Simulation summary

Calculations on p-type conduction in BaSc₂Si₃O₁₀ [#11] with HSE06 + spin-orbit coupling (remark: The holes are so heavy that they may hop rather than move in bands, which the calculation assumes) yield a Seebeck coefficient (1e+18 cm⁻³ doping, 900 K) of 816 uV/K, a Seebeck coefficient (1e+19 cm⁻³ doping, 900 K) of 617 uV/K, a Seebeck coefficient (1e+20 cm⁻³ doping, 900 K) of 419 uV/K and a Seebeck coefficient (1e+21 cm⁻³ doping, 900 K) of 222 uV/K.
Calculations on Li5AgO4 [C2/m] with DFT (PBEsol) yield a CBM effective mass of 0.96 m_e.
Calculations on monoclinic AgCNS (-3% strain applied along the [100] axis) with HSE06 hybrid DFT yield a calculated minimum direct energy gap of 3.843 eV.
With r2SCAN+U, we obtain for Rb₂TlNpBr₆ (rubidium thallium neptunium bromide) [#14] an abs(m_spin) on Np (SOC) of 3.65 Bohr magnetons and a total spin moment (SOC included) of 3.88 μB per formula unit.
With r2SCAN with HSE06 band edges, we obtain for the Ga self-interstitial in InGa₇N₈ (indium gallium nitride) [#8] a ZPL position for hole capture by a center of charge +2 of 2.10 eV, a reorganization energy for hole capture by the q = +2 defect of 0.63 eV, a mean phonon energy E_ph for capture of a hole by the +2 charge state of 63 meV, a lower limit on the Huang–Rhys factor for hole capture by a center of charge +2 of 10.0, a classical barrier ΔE_b for non-radiative hole capture in the +2 charge state of 0.85 eV and a photoluminescence peak energy for radiative recombination of a valence-band hole with the defect in charge state +2 of 1.47 eV.
Calculations on the Ce-Pu-Co-Sn compound Ce₆PuCoSn₂ [#225] with r2SCAN meta-GGA yield a Ce 5d PDOS per atom integrated over occupied states of 2.4, a mean energy of the filled cerium 5d states measured from the Fermi level of -1.73 eV, a Ce 4f PDOS per atom integrated over occupied states of 1.1, a mean energy of the filled cerium 4f states measured from the Fermi level of -0.75 eV, a Pu 6d PDOS per atom integrated over occupied states of 2.1 and a mean energy of the filled plutonium 6d states measured from the Fermi level of -2.01 eV.
Calculations on Sc2FeRuIn2 [Amm2] (+3.6% uniaxial strain along [100]) with DFT-LDA yield a calculated E_gap of 0.00 eV.
With r2SCAN meta-GGA, we obtain for the Mg-Pt-Au compound MgPt₂Au₈ [#12] an ε_2^inter(3 eV) of 9.1 and an ε_2^inter(5 eV) of 5.5.
With r2SCAN meta-GGA, we obtain for the La-Ru-Zn compound La₅RuZn₂ [#55] an intensity reflection coefficient at 450 nm of 55 %, an intensity reflection coefficient at 550 nm of 60 %, an intensity reflection coefficient at 633 nm of 59 % and an intensity reflection coefficient at 650 nm of 60 %.
With r2SCAN+U, we obtain for BiNi2ScO6 [R3] a 11 component of the elastic stiffness tensor in Voigt notation of 285 GPa, a 12 component of the elastic stiffness tensor in Voigt notation of 135 GPa, a 13 component of the elastic stiffness tensor in Voigt notation of 119 GPa, a 33 component of the elastic stiffness tensor in Voigt notation of 237 GPa, a 44 component of the elastic stiffness tensor in Voigt notation of 87.9 GPa and a 14 component of the elastic stiffness tensor in Voigt notation of -4.6 GPa.
Calculations on BaSrZnWO₆ [#216] with r2SCAN meta-GGA (remark: has imaginary modes) yield a high-frequency dielectric constant ε_∞ of 4.47, an optical index n of 2.11, an optical anisotropy Δn of 0.000, a sub-bandgap reflectance of 0.128, an α_e of 16.6 Å³ per formula unit and an ω_LO,max of 734 cm⁻¹.
Calculations on Zn₂SnSiAs₄ [#82] (at T = 600 K) with r2SCAN meta-GGA yield a phonon frequency below which 50% of the heat is carried for a grain size of 100 nm of 57 cm⁻¹ and a phonon frequency below which 90% of the heat is carried for a grain size of 100 nm of 126 cm⁻¹.
Calculations on ScZnSi [Pnma] with r2SCAN meta-GGA yield a real relative permittivity (n² − k²) at 633 nm of 2.6 and an ε_2 at 633 nm of 19.
Calculations on GaCrS₃ (gallium chromium sulfide) [#62] (at T = 300 K) with r2SCAN meta-GGA yield a phonon frequency below which 50% of the heat is carried of 53 cm⁻¹ and a phonon frequency below which 90% of the heat is carried of 129 cm⁻¹.
With HSEsol, we obtain for In₁₆BiAs₁₅ (indium bismuth arsenide) [#217] a density of 5.85 g cm⁻³ and an E_compound − E_competing phases of 9 meV atom⁻¹.
With r2SCAN + spin-orbit coupling, we obtain for p-type conduction in Bi₃W₂SbO₁₂ [#1] a peak τ-scaled power factor σS²/τ at 300 K of 6.2 ×10¹⁰ W/(m K² s), a peak τ-scaled power factor σS²/τ at 600 K of 7.5 ×10¹⁰ W/(m K² s) and a peak τ-scaled power factor σS²/τ at 900 K of 6.5 ×10¹⁰ W/(m K² s).
Calculations on MgTiCuPt [I-4m2] (on the lattice of MgTiIrPt) with HSE06 hybrid DFT yield an electronic density of states near the Fermi level (within about 0.2 eV) of 0.470 states/eV per atom and an average band velocity magnitude at E_F of 4.379 10⁵ m/s.
Calculations on MgHgS₂ (magnesium mercury sulfide) [#160] with PBEsol+D3(BJ) yield a lowest optical-branch frequency at the BZ center (negative for an imaginary mode) of 42.38 cm⁻¹.
With PET-OMAD-S+D3(BJ) (machine-learned potential), we obtain for P₄S₉ [#14] (+2% strain applied along the [100] axis) an E(ε) − E(0) of 0.529 meV atom⁻¹ and a uniaxial stress σ (positive in tension) of 0.353 GPa.
With HSE06 hybrid DFT, we obtain for inverse perovskite K₃AuO a calculated E_gap of 1.45 eV.
With HSE06 hybrid DFT, we obtain for a H interstitial in α-PtO₂ [#186] an E(+/0) - E_VBM of 1.93 eV, an E_CBM - E(+/0) of 1.11 eV, an E(0/-) - E_VBM of 2.94 eV and an E_CBM - E(0/-) of 0.10 eV.
With r2SCAN meta-GGA, we obtain for the Mn-Ni-Ir compound MnNiIr₂ [#139] a magnetic moment of 0.00 μB per atom.
Calculations on CaAg₂ZrF₈ (calcium silver zirconium fluoride) [#82] with r2SCAN meta-GGA yield a heat of formation of -3.12 eV per atom.
Calculations on p-type conduction in CaYBiSe₄ (calcium yttrium bismuth selenide) [#10] with HSE06 + spin-orbit coupling yield a peak τ-scaled power factor σS²/τ at 300 K of 23 ×10¹⁰ W/(m K² s), a peak τ-scaled power factor σS²/τ at 600 K of 48 ×10¹⁰ W/(m K² s) and a peak τ-scaled power factor σS²/τ at 900 K of 60 ×10¹⁰ W/(m K² s).